{"formula": "monoclinic Bi2C4O6", "sg": "C2/m", "xc": "r2SCAN+rVV10", "computed band gap energy E_g of the free-standing monolayer [eV]": 3.20, "computed minimum vertical band gap of the free-standing layer [eV]": 3.37, "computed energy gap of an isolated layer including spin–orbit effects [eV]": 2.87}
{"formula": "monoclinic rhodium iridium bromide (RhIrBr6)", "sg": "C2", "xc": "hybrid DFT (HSE06)", "computed band gap energy E_g of the free-standing monolayer [eV]": 2.70}